Co2Nb (space group Immm, No. 71) by PBEsol+DMFT => electronic specific heat coefficient 22.815 mJ/(mol K²) [experiment: Co2Nb (MgCu2 type, Fd-3m): Sommerfeld coefficient = 18.9 mJ/(mol K²)]
MnCoB (space group Fmmm, No. 69) by PBEsol+DMFT => electronic specific heat coefficient 25.746 mJ/(mol K²)
SnCuNi (space group Imma, No. 74), 4.5 GPa by PBEsol+DMFT => electronic specific heat coefficient 5.172 mJ/(mol K²)
PtVSe2Te2 (space group P-3m1, No. 164), at the lattice parameters of TaPtSe2Te2 by PBEsol+DMFT => electronic specific heat coefficient 23.148 mJ/(mol K²)
LiRu2B2 (space group P4/mbm) by PBEsol+DMFT => electronic specific heat coefficient 6.860 mJ/(mol K²)
CrTa2HfC3 (space group R3m, No. 160) by PBEsol+DMFT => electronic specific heat coefficient 22.743 mJ/(mol K²)
Ni2Ti (space group Fmmm, No. 69) by PBEsol+DMFT => electronic specific heat coefficient 7.425 mJ/(mol K²)
Ta3NbC4 (space group Fmm2), on the lattice of NbW3C4 by PBEsol+DMFT => electronic specific heat coefficient 14.256 mJ/(mol K²)
Co4Rh (space group I4/m, No. 87) by PBEsol+DMFT => electronic specific heat coefficient 65.85 mJ/(mol K²)
PbRhSrBa (space group R3m, No. 160), at the lattice parameters of BaSrRhGe by PBEsol+DMFT => electronic specific heat coefficient 8.872 mJ/(mol K²)
Ga2Co2Y (100) (space group I4/mmm, No. 139), 4.0 Å slab by PBEsol+DMFT => electronic specific heat coefficient 25.020 mJ/(mol K²)
IrFeYSi2 (100) (space group I-4m2, No. 119), 6.0 Å slab by PBEsol+DMFT => electronic specific heat coefficient 37.355 mJ/(mol K²)